Computed values

[LC-ωPBE] Li2CaI4 (space group C2/m): unit cell volume (14 atoms) = 509.5 Å³
[r2SCAN meta-GGA] In9MgSc2 (space group P4/mmm): unit cell volume = 277.3 Å³, number of formula units Z = 1, volume per atom = 23.11 Å³
[HSE12] Sc2TeSe (space group P4/mmm): unit cell volume (4 atoms) = 90.54 Å³
[HSE06 hybrid DFT] NaZr2NbN4 (space group Cmmm): unit cell volume = 184.8 Å³, number of formula units Z = 2